{"formula": "Mn3Al9Ge", "sg": "P63/mmc", "xc": "r2SCAN", "normalized volume derivative of the magnetic moment, (V/M)(dM/dV)": 2.04}
{"formula": "cubic perovskite MnRbCl3", "case": "neutral manganese-site vacancy, 40-atom host supercell, chemical potentials taken from the elemental phases", "xc": "LDA", "remark": "doubtful: it includes the strain energy of another functional's geometry", "energy of formation [eV]": 0.87}
{"formula": "ZrBa4O6", "sg": "R-3c", "case": "for T = 300 K", "xc": "r2SCAN", "lattice thermal conductivity κL [W m-1 K-1]": 2.1, "lattice contribution to thermal conductivity in the isotopically pure limit [W m-1 K-1]": 2.1, "lattice thermal conductivity of a polycrystal with 100 nm grains [W m-1 K-1]": 1.7, "thermal diffusivity of the lattice [mm²/s]": 1.0, "constant-volume heat capacity [MJ/(m³ K)]": 1.99, "heat-capacity-weighted anharmonic linewidth (% of frequency)": 3.3}
{"formula": "Ba4LaB3O9Te", "sg": "C222_1", "case": "(010) surface plane", "xc": "band alignment in G0W0 (on r2SCAN's bands)", "remark": "about 0.4 eV less on a face of like energy; a learned potential puts a cut that couldn't be used 0.15 J/m² lower; the crystal distorts in a learned potential", "surface G₀W₀ ionization energy (IE) of the lowest-energy facet [eV]": 6.28, "depth of the G0W0 quasiparticle conduction band edge below the vacuum level [eV]": 1.01}
{"formula": "Pd8Au3", "sg": "C2/m", "xc": "r2SCAN", "total DOS at the Fermi energy calculated with SOC [per eV per atom]": 1.25}
{"formula": "CuNa3Cl4", "sg": "I-42m", "xc": "mBEEF", "ΔHf [eV per atom]": -1.64}
{"formula": "Ra2Ba2O7", "sg": "Pmma", "xc": "r2SCAN+rVV10", "average volume per atom [Å³ per atom]": 18.0}
{"formula": "ordered In0.875Al0.125P", "sg": "F-43m", "case": "interstitial phosphorus, optimal growth conditions for forming the defect", "xc": "r2SCAN+rVV10 with HSE06 band edges", "defect formation energy at the valence band maximum (q = +3) [eV]": 1.83, "defect formation energy at the valence band maximum (q = +2) [eV]": 1.95, "defect formation energy at the valence band maximum (q = +1) [eV]": 2.19, "defect formation energy at the valence band maximum (q = 0) [eV]": 2.53, "defect formation energy at the valence band maximum (q = -1) [eV]": 3.86}